Simulation summary

A random alloy of Ti0.5Zr1.5S in Pnnm was studied in DFT (r2SCAN), where its alloy mixing energy E_mix equals 28.3 meV per atom, its regular-solution coefficient of the mixing energy equals 0.227 eV per shared site, its mass density equals 6.02 g/cm^3 and its relative volume deviation from Vegard's law equals 0.8 %. Within DFT (r2SCAN), LaY15O24 in C2, monoclinic is found to have a Fröhlich coupling constant α for electrons of 2.00, an electron polaron binding energy Ep of 148 meV, an electron-polaron mass m_pol of 0.87 m_e and an effective LO phonon energy ħω_LO of 72 meV. Li4CrRhO6 in P1, triclinic was studied in hybrid DFT (HSE06), where its theoretical band gap equals 1.78 eV. Within DFT (r2SCAN), Y2ScInS6 in R3 is found to have an Y c-axis RMS displacement at 298 K of 0.102 Å, a root mean square atomic displacement (Y, ⊥ c, 298 K) of 0.096 Å, a Sc c-axis RMS displacement at 298 K of 0.096 Å, a root mean square atomic displacement (Sc, ⊥ c, 298 K) of 0.093 Å, an In c-axis RMS displacement at 298 K of 0.107 Å and a root mean square atomic displacement (In, ⊥ c, 298 K) of 0.099 Å. A Mo_Nb center in LiNbCl6 in R-3, rhombohedral was studied in hybrid DFT (HSE06) (remark: further charges may be stable; The perfect crystal gains by a distortion that a defect or a carrier set off in another calculation, so it is probably unstable at 0 K, and these numbers are for the undistorted form), where its (1+/0) level relative to the valence band maximum equals 1.29 eV, its (1+/0) level's depth below the conduction band minimum equals 1.84 eV, its (0/1-) level relative to the valence band maximum equals 2.10 eV and its (0/1-) level's depth below the conduction band minimum equals 1.03 eV. Within r2SCAN+rVV10, Al5BiP4 in P1, triclinic (spin-restricted) is found to have a mass density of 3.49 g/cm^3 and a cohesive energy per atom of 4.07 eV/atom. Within r2SCAN+rVV10, Li2SrCdCl6 in C2/c is found to have an electron DOS effective mass of 0.63 m_e, an effective density of states at the conduction band edge at 300 K of 1.3e+19 per cm³, an E_CB2 − E_CB1 of 0.52 eV, a valence-band hole effective mass of 4.9 m_e, an effective hole mass for density of states calculations of 12 m_e and an effective DOS Nv (T = 300 K) of 1e+21 per cm³. La2Ce3YN6 in C2/m, monoclinic was studied in DFT (r2SCAN), where its principal component of the electric field gradient at the lanthanum site equals -1.66 ×10²¹ V/m², its ηQ(La) equals 0.20, its La NQCC (absolute value) equals 8.29 MHz, its highest-frequency La NQR line equals 1.77 MHz, its principal component of the electric field gradient at the yttrium site equals -2.39 ×10²¹ V/m² and its ηQ(Y) equals 0.26.